Ba3Ru2O9 (space group R-3c); r²SCAN; phonon entropy at 50 K: 41 J/(mol K); phonon entropy at 100 K: 118 J/(mol K); phonon entropy at 200 K: 253 J/(mol K); phonon entropy at 298 K: 360 J/(mol K); phonon entropy at 600 K: 577 J/(mol K); phonon entropy at 1000 K: 749 J/(mol K)
Sr2Pt2Zn (space group C2/c); r²SCAN; energy above the hull (EAH): 0.0 meV atom⁻¹; atomization energy per atom: 4.13 eV/atom; total DOS at the Fermi energy: 0.34 per eV per atom; bare linear specific-heat coefficient γ$_{b}$: 4.00 mJ/(mol K²); volumetric mass density: 8.90 g/cm^3; E$_{form}$ (SOC): -0.809 eV/atom
Nd2Ni5B4 (space group C2/m); r²SCAN; energy above the hull (EAH): 3 meV atom⁻¹; total DOS at the Fermi energy: 0.47 per eV per atom; bare linear specific-heat coefficient γ$_{b}$: 12.1 mJ/(mol K²); volumetric mass density: 7.66 g/cm^3
Y2TiPt4Si3 (space group P-4m2); r²SCAN; energy above the hull (EAH): 59 meV atom⁻¹; atomization energy per atom: 6.13 eV/atom; total DOS at the Fermi energy: 0.75 per eV per atom; bare linear specific-heat coefficient γ$_{b}$: 17.6 mJ/(mol K²); volumetric mass density: 10.29 g/cm^3; E$_{form}$ (SOC): -1.164 eV/atom
orthorhombic La$_{2}$WO$_{6}$ (space group Pmn2$_{1}$); r²SCAN; phonon entropy at 50 K: 19.8 J/(mol K); phonon entropy at 100 K: 61.2 J/(mol K); phonon entropy at 200 K: 141.3 J/(mol K); phonon entropy at 298 K: 206.1 J/(mol K); phonon entropy at 600 K: 342.9 J/(mol K); phonon entropy at 1000 K: 452.7 J/(mol K); vs measured: La2WO6 (phase not stated): standard entropy = 192 J/(mol K)
orthorhombic dicobalt carbide (Co2C) (space group Pnnm); PBEsol+DMFT; electronic heat capacity coefficient: 9.558 mJ/(mol K²)
tetragonal neodymium tetraboride (NdB4) (space group P4/mbm); r²SCAN; energy above the hull (EAH): 0.0 meV atom⁻¹; total DOS at the Fermi energy: 0.09 per eV per atom; bare linear specific-heat coefficient γ$_{b}$: 1.05 mJ/(mol K²); volumetric mass density: 5.77 g/cm^3; vs measured: density = 5.83 g/cm³ (tetragonal)
L12 TaRh3 (space group Pm-3m); PBEsol+DMFT; electronic heat capacity coefficient: 5.356 mJ/(mol K²)